At the DFT (r2SCAN) level, Pd8Bi2Te (C2/m) shows an interband part of Im ε(ω) at a photon energy of 0.5 eV of 62, an interband part of Im ε(ω) at a photon energy of 0.75 eV of 46, an interband part of Im ε(ω) at a photon energy of 1 eV of 36, an interband part of Im ε(ω) at a photon energy of 1.25 eV of 31, an interband part of Im ε(ω) at a photon energy of 1.5 eV of 24 and an interband part of Im ε(ω) at a photon energy of 2 eV of 19.

According to DFT (r2SCAN), CaSn(PO4)2 (P-3) has an electron eff. mass (ab plane) of 0.65 m_e and an electron mass parallel to the c-axis of 0.58 m_e.

According to DFT (r2SCAN), MgScS2 (R-3m) has a product of resistivity and electron mean free path along the least favourable axis of 35.2 ×10⁻¹⁶ Ω m².

According to r²SCAN+rVV10 shifted to the HSE06 gap, CsZnNpTe3 (Cmcm) has a long-wavelength index of refraction of 2.55, an ion-clamped dielectric constant of 6.51, an index of refraction at 589 nm of 2.67, an optical birefringence (λ → ∞) of 0.315, a birefringence Δn at 589 nm of 0.355 and a direct absorption edge (α = 1 μm⁻¹) of 1.65 eV.

At the DFT (r2SCAN) level, Cu4Ge (I4/m) shows a theoretical band gap of 0.00 eV.

According to DFT (r2SCAN), Au substituting for Rh in La2Rh3Ni (R-3m) (1 in 12) has a near-Fermi-level density of states (DOS, window half-width ≈ 0.4 eV) of 0.614 states/eV per atom.

At the DFT (r2SCAN) level, C in place of Ge at the interface of PdGe(001) on Ge(111) (1.2×10¹⁴ per cm²) (remark: another sort of site lies lower; the Fermi level reaches a band edge; an idealized interface; this method failed its lab check) shows a Schottky barrier height for electrons, φBn of 0.35 eV and a hole Schottky barrier height of 0.00 eV.

At the DFT (r2SCAN) level, Sc2HfAg (P4/mmm) shows a total DOS at the Fermi energy calculated with SOC of 0.89 per eV per atom.

According to DFT (r2SCAN), PbOsF6 (R-3m) has a net magnetic moment μ of 0.25 μB/atom.

According to DFT (LDA), MoSTe (F-43m) has a near-Fermi-level density of states (DOS, window half-width ≈ 0.4 eV) of 0.676 states/eV per atom.

According to DFT (r2SCAN), the (011) surface plane of Cs2Na3TlO4 (P2_1/c) (outermost layer O, subsurface Na) has a surface energy σ of 0.41 J/m^2.

At the DFT (r2SCAN) level, NbV2Ir (P4_2/mmc) shows a N(EF) of 0.56 per eV per atom.

According to HSE12s, 1T-vanadium diselenide (+1% axial strain in the [0001] direction) has a theoretical band gap of 0.00 eV.

At the DFT (r2SCAN) level, Zn2InTaN4 (Pmn2_1) shows a one-dimensional r.m.s. amplitude of vibration of zinc atoms at 0 K of 0.042 angstrom, a one-dimensional r.m.s. amplitude of vibration of indium atoms at 0 K of 0.035 angstrom, a one-dimensional r.m.s. amplitude of vibration of tantalum atoms at 0 K of 0.027 angstrom and a one-dimensional r.m.s. amplitude of vibration of nitrogen atoms at 0 K of 0.052 angstrom.

According to r²SCAN with spin–orbit coupling, electrons in Ca2Sc2Si2O (I4/mmm) (remark: The undoped crystal's own electrons and holes change the coefficient by 10 μV/K or more up to 10²⁰ per cm³ at 300 K, up to 10²¹ at 600 K and up to 10²¹ at 900 K, and the second set's often at heavier doping and lower temperature too. Those values hang on the overlap, and on giving electrons and holes the same relaxation time. r2SCAN can close a real gap) has a thermopower at 600 K for a doping level of 1e+18 cm⁻³ of -15 μV/K, a thermopower at 600 K for a doping level of 1e+19 cm⁻³ of -16 μV/K, a thermopower at 600 K for a doping level of 1e+20 cm⁻³ of -22 μV/K and a thermopower at 600 K for a doping level of 1e+21 cm⁻³ of -27 μV/K.

According to r²SCAN+rVV10, Ag2PbIrCl8 (P2/m) has a main component Vzz of the EFG tensor at Pb of 20.6 ×10²¹ V/m² and a (Vxx − Vyy)/Vzz at the Pb site of 0.24.